Calculated properties

formula; symmetry; method; result
Zn2Cu2Eu3P4; P-3m1; r2SCAN; net moment per formula unit 21.00 μB
Ag3Ni; C2/m; PBEsol; M_tot per f.u. 0.20 μB